Computed values

Q: What does DFT (r2SCAN) give for ReNiSiP [Pmn2_1, orthorhombic]?
A: The magnetization M is 0.0 μ_B/atom.

Q: What does DFT (r2SCAN) give for Y3NbRu4 [P4/mmm, tetragonal]?
A: The absorptive part of the interband relative permittivity at 3 eV is 19 and the absorptive part of the interband relative permittivity at 5 eV is 12.

Q: What does PET-MAD-S 1.6 (machine-learned potential) give for In5GaAs3Bi3 [P3m1, trigonal]?
A: The bulk modulus K is 44 GPa.

Task: estimate the DFT (r2SCAN) result for ordered LiMg0.5Zn0.5N [I-42d, tetragonal].
Answer: bulk modulus K 117 GPa

Q: What does HSE06 + SOC give for TiSnS3 [Pnma, orthorhombic]?
A: The undoped electrical conductivity over relaxation time along the a axis at 600 K is 0.0032 ×10¹⁸ per Ω m s, the undoped electrical conductivity over relaxation time along the a axis at 900 K is 0.067 ×10¹⁸ per Ω m s, the b-axis electrical conductivity per relaxation time σ/τ of the undoped material at 600 K is 0.0056 ×10¹⁸ per Ω m s, the b-axis electrical conductivity per relaxation time σ/τ of the undoped material at 900 K is 0.14 ×10¹⁸ per Ω m s, the undoped electrical conductivity over relaxation time along the c axis at 600 K is 0.0016 ×10¹⁸ per Ω m s and the undoped electrical conductivity over relaxation time along the c axis at 900 K is 0.038 ×10¹⁸ per Ω m s.

Task: estimate the DFT-LDA result for ScHfZr2N4 [P2/m].
Answer: theoretical band gap 0.0 eV

Task: estimate the DFT (r2SCAN) result for NiPd2Pt6 [C2/m].
Answer: shortest Ni–Pt bond length 2.68 angstrom, smallest platinum–platinum separation d_min 2.71 angstrom and smallest palladium–palladium separation d_min 2.75 angstrom

Task: estimate the TM result for Hf2RuRh [Fm-3m].
Answer: density of electronic states g(E) within roughly 0.2 eV on either side of the Fermi level 0.809 states/eV per atom and avg. Fermi velocity vF 4.125 10⁵ m/s

Q: What does HSE06 + SOC give for the Si/Ge0.40625Si0.59375 interface on a (001) Si0.5Ge0.5 substrate?
A: The conduction band discontinuity ΔEc (positive if higher in the second layer) is 0.339 eV, the valence band discontinuity ΔEv (positive if higher in the first layer) is -0.207 eV, the theoretical energy gap of the first layer is 0.793 eV and the theoretical energy gap of the second layer is 0.924 eV.

Q: What does DFT (r2SCAN) give for BaAuInAl2 [I4mm, tetragonal]?
A: The R(450 nm) is 53 %, the R(550 nm) is 57 %, the R(633 nm) is 60 % and the R(650 nm) is 59 %.

Q: What does r2SCAN+rVV10 give for CoPt3O8 [R-3m, rhombohedral]?
A: The separation of the two highest valence bands in the VBM spin channel is 0.04 eV.

Task: estimate the DFT (r2SCAN) result for Ba2SrBiO6 [P-31c, trigonal].
Answer: Vzz at the O nucleus 6.62 ×10²¹ V/m², oxygen electric field gradient (EFG) asymmetry parameter 0.31, O NQCC (absolute value) 4.10 MHz and highest-frequency O NQR line 1.21 MHz